1. Cr4Zr3NbF24 in Pm, No. 6: r2SCAN+U cell volume V (32 atoms) 546.6 Å³
2. Pd2AuIn2 in P3m1, No. 156: PET-OMat-S (machine-learned potential) cell volume V (Z = 1) 100.2 Å³, volume per atom 20.04 Å³
3. SrCuYSe3 in P21/m, No. 11: r²SCAN cell volume V (Z = 2) 305.5 Å³
4. La2TaNbN4O2 in Pm, No. 6: r²SCAN cell volume V 134.1 Å³, number of formula units Z 1
5. TiMoSe2Te2 in C2/m, No. 12: r2SCAN+D3(BJ) cell volume V 569.8 Å³, number of formula units Z 4, volume per atom 23.74 Å³
6. CsRb2Ga9 in I-4m2, No. 119: r²SCAN cell volume V (Z = 2) 602.9 Å³, volume per atom 25.12 Å³
7. ScIr2Cd in Fm-3m, No. 225: optB86b-vdW cell volume V (Z = 4) 265.1 Å³
8. Cs2FeO2 in Ibam, No. 72: PBE+U cell volume V (Z = 4) 491.4 Å³
9. Ti3MoN2 in C2/m: GGA-PBEsol cell volume V (24 atoms) 290.7 Å³
10. FrLi3Po2 in C2/m, No. 12: r2SCAN+rVV10 cell volume V 779.8 Å³, number of atoms in the cell 24, volume per atom 32.49 Å³
11. NbSnSe2Te2 in P2/m, No. 10: PBE+D3(BJ) cell volume V (Z = 1) 158.7 Å³
12. Mg3Sc6Zr2Te14Se2 in R3m, No. 160: r2SCAN+rVV10 cell volume V (hexagonal axes) 2501 Å³, number of atoms in the cell 81
13. ordered Be2Hf0.5Zr0.5 in C2/m, No. 12: PET-OMAD-S (machine-learned potential) cell volume V (12 atoms) 157.2 Å³
14. ordered Hf0.75Ti0.25N in P4/mmm, No. 123: GGA-PBEsol cell volume V (8 atoms) 87.61 Å³
15. SnGe8C in R3m, No. 160: PET-MAD-S 1.6 (machine-learned potential) cell volume V (hexagonal axes) 654.6 Å³, number of formula units Z 3, volume per atom 21.82 Å³
16. YSF (yttrium fluorosulfide) in P63mc, No. 186: PET-MAD-S 1.6 (machine-learned potential) cell volume V (Z = 2) 115.2 Å³, volume per atom 19.20 Å³